Crystal, Space group, Method, Result, measured
defect chalcopyrite magnesium gallium selenide, -, r2SCAN+rVV10, shear modulus 22 GPa; Young's modulus 55 GPa, -
Co2Al9, P21/c, r2SCAN, shear modulus 82.7 GPa; Young's modulus 200 GPa; Poisson ratio 0.21; density 3.71 g/cm³; hydrostatic bulk modulus 115 GPa; universal anisotropy index 0.12, density = 3.572 g/cm³ (X-ray)
Th₂Pd, I4/mcm, r2SCAN, shear modulus 20 GPa; Young's modulus 57 GPa, -
Ti₄Ir₃Cu, Fmmm, r2SCAN, shear modulus 65.3 GPa; Young's modulus 178 GPa; Poisson ratio 0.36; density 11.7 g/cm³; hydrostatic bulk modulus 216 GPa; universal anisotropy index 1.1, -